crystal	space group	functional	V/N [Å³/atom]
Pt3Sn2Ge2	C2/m	DFT (r2SCAN)	20
EuMn2As2	P-3m1	DFT (r2SCAN)	22
YScRu4	F-43m	DFT (r2SCAN)	17
C12H8CdN2O5	P-1	r2SCAN+rVV10	10
LiO2I	Cmcm	HSE06+D3(BJ)	15
Y3BiSe2	P-3m1	r2SCAN+rVV10	26
Ba2AuN	R3m	PET-MAD-S 1.6 (machine-learned potential)	28
K2Pa2USe6	C2/m	r2SCAN+rVV10	32